| formula | symmetry | case | observed | functional | remark | result |
|---|---|---|---|---|---|---|
| LaInS3 | Pnma | - | LaInS3 (orthorhombic, Pbam): density = 4.65 g/cm³ (directly measured density) | r2SCAN | - | shear modulus G 39.1 GPa; modulus of elasticity in tension 101 GPa; Poisson's coefficient ν 0.29; density ρ 5.23 g cm⁻³; K 78.9 GPa; A^U 0.11 |
| lutetium cobalt carbide LuCoC | P4₂/mmc, No. 131 | (001) slab | - | PBEsol | - | workfunction 2.38 eV |
| VFe3Pt12 | P4/mmm | - | - | r2SCAN + spin-orbit coupling | - | total spin magnetisation (μ₀M_spin) 0.30 T |
| La-Pt-Zn-Ga compound La₂PtZn₄Ga₃ | P-4m2, No. 115 | - | - | r2SCAN | - | ρλ product along the least favorable axis 16.9 ×10⁻¹⁶ Ω m² |
| PtZn4 | Cmcm | (010) surface | - | r2SCAN | - | workfunction 4.59 eV |
| La-Pt-In compound La₃PtIn₁₁ | P4/mmm, No. 123 | - | - | r2SCAN | - | interband ε2 at 0.5 eV 78; interband ε2 at 0.75 eV 57; interband ε2 at 1 eV 44; interband ε2 at 1.25 eV 39; interband ε2 at 1.5 eV 32; interband ε2 at 2 eV 25 |
| nickel titanate | P1, No. 1 | - | - | r2SCAN+U shifted to the HSE06 gap | - | RI (long-wavelength limit) 2.26; electronic part of the relative permittivity (εel) 5.11; n(589 nm) 2.34; static electronic birefringence 0.098; optical anisotropy Δn (589 nm) 0.109; reciprocal dispersive power 20 |
| Hf₄Cu₂AsP | Pm, No. 6 | - | - | r2SCAN | - | elastic stiffness C11 295 GPa; elastic stiffness C12 102 GPa; elastic stiffness C13 93.7 GPa; elastic stiffness C22 275 GPa; elastic stiffness C23 119 GPa; elastic stiffness C33 240 GPa |
| yttrium copper gallium germanide Y₂Cu₄GaGe₃ | P-4m2, No. 115 | - | - | r2SCAN | - | spectral reflectance R(λ) at 450 nm 49 %; spectral reflectance R(λ) at 550 nm 51 %; spectral reflectance R(λ) at 633 nm 50 %; spectral reflectance R(λ) at 650 nm 50 % |
| C₂₈H₁₆N₁₀NiS₄ | I-4, No. 82 | - | - | HSE06 | - | calculated bandgap 2.23 eV |
| GaN covered by amorphous Ge₀.₄Hf₀.₆O₂ | - | - | - | r2SCAN | a learned potential made the glass | mass density of the insulator 6.587 g cm⁻³; high-frequency dielectric constant of the insulator 3.379 |
| cesium copper sulfide CsCuS₆ | P-1, No. 2 | geometry optimized at the r²SCAN+rVV10 level | band gap = 2.2 eV | DD-r2SCANH with spin-orbit coupling | - | calculated bandgap 2.28 eV |
| Ru3RhAu4 | C222 | - | - | r2SCAN | - | E_form 0.37 eV atom⁻¹ |
| titanium zirconium molybdenum sulfide Ti₂ZrMoS₈ | P2/m, No. 10 | - | - | rVV10 | - | V/N 20.1 A^3/atom |
| CuY₃N₂S₂ | P-4m2, No. 115 | - | - | LAK | - | E_form -1.54 eV atom⁻¹ |
| magnesium boron nitride | P6₃/m, No. 176 | - | - | r2SCAN | - | electron effective mass m* 0.34 m0 |
| silver americium bromide Ag₂AmBr₈ | C2/m, No. 12 | - | - | r2SCAN+rVV10 | - | electron effective mass parallel to the layers 9.8 m0; density of states effective mass for electrons 7.2 m0; Nc at 300 K 4.9e+20 cm⁻³; energy separation to the next conduction band of the same spin 0.09 eV; hole eff. mass 2.0 m0; effective mass of holes within the layers 1.4 m0 |
| chalcopyrite silver gallium sulfide | I-42d, No. 122 | fluorine on the sulfur site (F(S)), in the growth regime where the defect forms most readily | - | r2SCAN with HSE06 band edges | - | formation energy (EF = Eg/2) 1.13 eV |
| Y-Zr-Ir compound Y₃ZrIr₄ | P4/mmm, No. 123 | - | - | r2SCAN | - | average net Bader charge per Y atom 1.69 e; average net Bader charge per Zr atom 1.79 e; average net Bader charge per Ir atom -1.72 e |
| A15 trichromium silicide | - | biaxially strained by +1% in the (001) plane | - | r2SCAN-L | - | density of states within about 0.2 eV of the Fermi energy 0.706 states/eV per atom; strain energy 3.853 meV per atom; avg. in-plane stress (+ = tension) 5.419 GPa |
| Sr-Zn-Al compound SrZn₂Al₆ | P4/mmm, No. 123 | calcium on the strontium site (Ca(Sr)), 1-in-4 replacement | - | PBEsol | - | ΔE_sub -0.12 eV |
| Pb(001) deposited on rutile-structured GeO₂(101) | - | - | - | r2SCAN+rVV10 | - | metal–substrate distance 1.96 Å |
| BaSi₇P₁₀ | P1, No. 1 | - | - | r2SCAN | signs depend on the cell's orientation | piezoelectric coefficient d21 0.1 pC/N; piezoelectric coefficient d22 0.9 pC/N; piezoelectric coefficient d23 -0.6 pC/N; piezoelectric coefficient d24 0.5 pC/N; piezoelectric coefficient d25 -0.5 pC/N; piezoelectric coefficient d26 2.4 pC/N |
| DyZnPO | R-3m | - | - | r2SCAN | - | mean Dy Bader volume 14.5 Å3; mean Zn Bader volume 12.9 Å3; mean P Bader volume 23.8 Å3; mean O Bader volume 14.1 Å3 |
| barium scandium gallium selenide Ba₂ScGaSe₅ | Cmc2₁, No. 36 | - | - | r2SCAN+rVV10 | - | elastic stiffness C11 93.5 GPa; elastic stiffness C12 24.5 GPa; elastic stiffness C13 32.0 GPa; elastic stiffness C22 56.9 GPa; elastic stiffness C23 33.1 GPa; elastic stiffness C33 61.7 GPa |
| Pb₂Hg₄O(NO₃)₆ | Fd-3m, No. 227 | - | - | r2SCAN | - | density of states effective mass for electrons 0.51 m0; Nc at 300 K 9.2e+18 cm⁻³; energy offset of the second conduction band from the first 1.47 eV; ΔE(VB1–VB2) 0.00 eV |
| Ba₃BiSb₂O₉ | P-3m1, No. 164 | - | - | r2SCAN | - | V/N 15.6 A^3/atom |
| barium gallium antimonide Ba₂GaSb₂ | C2/m, No. 12 | - | - | r2SCAN+rVV10 | - | E_form -0.96 eV atom⁻¹ |
| zirconium vanadium phosphide ZrV₆P₄ | P-6m2, No. 187 | - | - | r2SCAN | - | V/N 13.6 A^3/atom |
| Ti-Ta-Ni compound TiTaNi₆ | P-6m2, No. 187 | - | - | r2SCAN | - | principal EFG component Vzz at the Ti site -2.05 ×10²¹ V/m²; electric field gradient asymmetry η at the titanium nucleus 0.00; magnitude of the Ti quadrupole coupling constant 12.3 MHz; max. NQR freq. (Ti) 2.63 MHz; principal EFG component Vzz at the Ta site -11.9 ×10²¹ V/m²; electric field gradient asymmetry η at the tantalum nucleus 0.00 |
| Nb₀.₃₅Ta₀.₂₄Ti₀.₁₆Te₀.₂₅O₂.₂₉ glass | - | - | - | r2SCAN+rVV10 | a learned potential made the glass; this method failed its lab check; its conductivities tend to be low | κAF at 600 K 0.784 W/mK |
| iridium tungsten oxide IrWO₆ | P2₁/c, No. 14 | - | - | r2SCAN | - | average on-site force constant of Ir 791 N/m; average on-site force constant of W 357 N/m; average on-site force constant of O 246 N/m |